DFT results

[r2SCANh] AgSbO3 (space group F-43m, no. 216): unit-cell volume = 1077 Å³, number of atoms in the cell = 80
[HISS] CaF2-type NiSi2: unit-cell volume = 153.0 Å³, number of formula units Z = 4
[HISS] PtCu3Al (space group Imm2, no. 44): conventional cell volume (Z = 2) = 129.6 Å³
[DFT (PBEsol)] ordered Cs0.75Rb0.25ScS2 (space group R3m, no. 160): unit-cell volume (hexagonal axes, 48 atoms) = 1182 Å³
[DFT (PBE)] BiOI (space group P4/nmm, no. 129): unit cell volume = 168.7 Å³, number of atoms in the cell = 6
[PET-OMat-S (machine-learned potential)] MoWO5 (space group I4mm, no. 107): volume of the unit cell (Z = 2) = 261.5 Å³, volume per atom = 18.68 Å³
[DFT (r2SCAN)] PdSeO4 (space group C2/c, no. 15): unit-cell volume = 369.6 Å³, number of formula units Z = 4, volume per atom = 15.40 Å³
[DFT (r2SCAN)] NiAs-type PtBi: unit cell volume (Z = 2) = 92.04 Å³
[PET-MAD-S 1.6 (machine-learned potential)] Ti2MoNbC4 (space group P4mm): conventional cell volume (8 atoms) = 84.01 Å³
[DFT (r2SCAN)] ordered Co2Hf0.5Zr0.5Si2 (space group Cmmm, no. 65): unit cell volume (20 atoms) = 263.5 Å³
[r2SCAN+rVV10] C14H15NO3 (space group P21, no. 4): cell volume = 596.6 Å³, number of atoms in the cell = 66
[r2SCAN+U] fingerite (Cu11V6O26): unit-cell volume (43 atoms) = 493.2 Å³
[DFT (r2SCAN)] C49 HfSi2 (space group Cmcm, no. 63): unit cell volume = 194.2 Å³, number of formula units Z = 4
[DFT (PBEsol)] Sr2CdZn3 (space group P-6m2): volume of the conventional unit cell = 151.1 Å³, number of formula units Z = 1, volume per atom = 25.18 Å³
[DFT (r2SCAN)] Hg2AlIn7Sb8Te2 (space group Pm, no. 6): conventional cell volume = 693.9 Å³, number of formula units Z = 1
[rigid-ion Morse (force field)] LiNbO3-type ZnTiO3 (space group R3c, no. 161): cell volume (hexagonal axes) = 303.4 Å³, number of atoms in the cell = 30